First-principles data

- Li4Au intermetallic (I4/m): r2SCAN+rVV10 unit cell volume (10 atoms) 157.8 Å³, volume per atom 15.78 Å³
- rubidium uranate (I4/mmm): r2SCAN unit cell volume 265.4 Å³, number of atoms in the cell 14
- ZnSn3O4 (zinc tin oxide) (P4mm): rev-vdW-DF2 unit cell volume (8 atoms) 141.5 Å³
- Ti3Zn intermetallic (Pm-3m): PBEsol unit cell volume 61.92 Å³, number of formula units Z 1, volume per atom 15.48 Å³